DFT results

Crystal  Symmetry  Method  Result
In6Ga4As3P5Sb2  Cm  PBEsol  unit cell volume 1029 Å³; number of formula units Z 2
TaWN  P3m1  PET-MAD-S 1.6 (machine-learned potential)  unit cell volume (3 atoms) 38.33 Å³; volume per atom 12.78 Å³
TaAlB  Cmcm  PET-OMat-S (machine-learned potential)  unit cell volume (12 atoms) 151.9 Å³
IrSn2  Fm-3m  r2SCAN  unit cell volume 259.0 Å³; number of formula units Z 4
ordered InAs0.875Sb0.125  R3  PBEsol  unit cell volume (hexagonal axes, 48 atoms) 1261 Å³
Mg4YSc3Ir2  Amm2  r2SCAN+SOC  unit cell volume 432.2 Å³; number of atoms in the cell 20
As3In5Se3  P31m  r2SCAN  unit cell volume (11 atoms) 326.5 Å³
CaCl2  Fm-3m  r2SCAN+rVV10  unit cell volume (12 atoms) 295.8 Å³